Crystal & Space group & Case & Functional & Remark & Result \\
\hline
Cu$_2$CaO$_4$ & I4$_1$/a, #88 & free holes & r2SCAN with spin–orbit coupling & The undoped crystal's own electrons and holes change the coefficient by 10 μV/K or more up to 10¹⁸ per cm³ at 600 K and up to 10¹⁹ at 900 K, and the second set's often at heavier doping and lower temperature too. Those values, of which some even have their sign reversed, hang on the gap, and on giving electrons and holes the same relaxation time. r2SCAN usually makes a gap too narrow; The holes are so heavy that they may hop rather than move in bands, which the calculation assumes & maximum PF/τ at room temperature 17 ×10¹⁰ W/(m K² s); maximum PF/τ at 600 K 17 ×10¹⁰ W/(m K² s); maximum PF/τ at 900 K 17 ×10¹⁰ W/(m K² s) \\
GeAsTe$_3$ & P-31m, #162 & free holes & r2SCAN with spin–orbit coupling & The undoped crystal's own electrons and holes change the coefficient by 10 μV/K or more up to 10¹⁹ per cm³ at 600 K and up to 10²⁰ at 900 K, and the second set's often at heavier doping and lower temperature too. Those values, of which some even have their sign reversed, hang on the gap, and on giving electrons and holes the same relaxation time. r2SCAN usually makes a gap too narrow. HSE06 gives these bands a gap of 0.53 eV & maximum PF/τ at room temperature 14 ×10¹⁰ W/(m K² s); maximum PF/τ at 600 K 29 ×10¹⁰ W/(m K² s); maximum PF/τ at 900 K 45 ×10¹⁰ W/(m K² s) \\
Sn$_2$K$_2$S$_5$ & C2/c, #15 & free holes & HSE06 with spin–orbit coupling & - & maximum PF/τ at room temperature 9.6 ×10¹⁰ W/(m K² s); maximum PF/τ at 600 K 19 ×10¹⁰ W/(m K² s) \\
Zn2PtO4 & P4322 & electrons & HSE06 with spin–orbit coupling & - & maximum PF/τ at room temperature 10 ×10¹⁰ W/(m K² s); maximum PF/τ at 600 K 24 ×10¹⁰ W/(m K² s); maximum PF/τ at 900 K 34 ×10¹⁰ W/(m K² s) \\
ScLaBa$_3$S$_6$ & R-3c, #167 & mobile electrons & r2SCAN with spin–orbit coupling & - & maximum PF/τ at room temperature 20 ×10¹⁰ W/(m K² s); maximum PF/τ at 600 K 25 ×10¹⁰ W/(m K² s); maximum PF/τ at 900 K 24 ×10¹⁰ W/(m K² s) \\
Ca$_4$Sb$_2$Te & I-42d, #122 & free holes & HSE06 with spin–orbit coupling & - & maximum PF/τ at room temperature with a Seebeck coefficient of at least 100 μV/K in magnitude 3.3 ×10¹⁰ W/(m K² s) \\
CuLa$_4$LiO$_8$ & Cmmm, #65 & mobile electrons & r2SCAN with spin–orbit coupling & The undoped crystal's own electrons and holes change the coefficient by 10 μV/K or more up to 10¹⁸ per cm³ at 900 K, and the second set's often at heavier doping and lower temperature too. Those values hang on the gap, and on giving electrons and holes the same relaxation time. r2SCAN usually makes a gap too narrow. HSE06 gives these bands a gap of 2.64 eV & maximum PF/τ at room temperature 9.3 ×10¹⁰ W/(m K² s); maximum PF/τ at 600 K 18 ×10¹⁰ W/(m K² s); maximum PF/τ at 900 K 24 ×10¹⁰ W/(m K² s) \\
Na2AuSb & Cmcm & electrons & r2SCAN with spin–orbit coupling & The undoped crystal's own electrons and holes change the coefficient by 10 μV/K or more up to 10¹⁸ per cm³ at 600 K and up to 10¹⁹ at 900 K, and the second set's often at heavier doping and lower temperature too. Those values hang on the gap, and on giving electrons and holes the same relaxation time. r2SCAN usually makes a gap too narrow. HSE06 gives these bands a gap of 0.53 eV & maximum PF/τ at room temperature 6.7 ×10¹⁰ W/(m K² s); maximum PF/τ at 600 K 23 ×10¹⁰ W/(m K² s); maximum PF/τ at 900 K 44 ×10¹⁰ W/(m K² s) \\
YP5 & P21/m & electrons & HSE06 with spin–orbit coupling & - & maximum PF/τ at room temperature 3.7 ×10¹⁰ W/(m K² s); maximum PF/τ at 600 K 10 ×10¹⁰ W/(m K² s); maximum PF/τ at 900 K 20 ×10¹⁰ W/(m K² s) \\
Tl2CS3 & C2/c & electrons & HSE06 with spin–orbit coupling & - & maximum PF/τ at room temperature 13 ×10¹⁰ W/(m K² s); maximum PF/τ at 600 K 29 ×10¹⁰ W/(m K² s); maximum PF/τ at 900 K 37 ×10¹⁰ W/(m K² s) \\
ScK$_3$Si$_2$O$_7$ & P6$_3$/mmc, #194 & free holes & r2SCAN with spin–orbit coupling & - & maximum PF/τ at room temperature 7.6 ×10¹⁰ W/(m K² s); maximum PF/τ at 600 K 15 ×10¹⁰ W/(m K² s); maximum PF/τ at 900 K 26 ×10¹⁰ W/(m K² s) \\
Ag2Sc2TiS6 & P-31m & holes & HSE06 with spin–orbit coupling & - & maximum PF/τ at room temperature 28 ×10¹⁰ W/(m K² s); maximum PF/τ at 600 K 63 ×10¹⁰ W/(m K² s); maximum PF/τ at 900 K 92 ×10¹⁰ W/(m K² s) \\